Calculated properties

AcTiO3 (space group Pm-3m) by DFT (r2SCAN) -> D_calc 8.40 g cm⁻³, energy above the lowest-energy combination of other phases -23 meV/atom, E_coh 6.85 eV atom⁻¹, total DOS at the Fermi energy 0.35 per eV per atom